First-principles data

With DFT (r2SCAN), we obtain for Ni$_2$IrAu in P4/mmm a maximum sphere-projected spin moment of 0.70 Bohr magnetons.
Calculations on RbLiU$_2$Se$_5$ in I4/mcm with r²SCAN+rVV10 yield a U local moment of 2.00 Bohr magnetons.
Calculations on BaBiAuSe3 in P21/m with r²SCAN+rVV10 yield a shear modulus of 21.0 GPa, an elastic modulus (E) of 54.0 GPa, a Poisson's ratio ν of 0.29, a density of 7.60 g/cm^3, a bulk modulus under hydrostatic loading of 40.0 GPa and an A$_U$ of 1.2.
With DFT (r2SCAN), we obtain for TaPd3Zn2 in P4/mmm a B$_0$ of 180 GPa.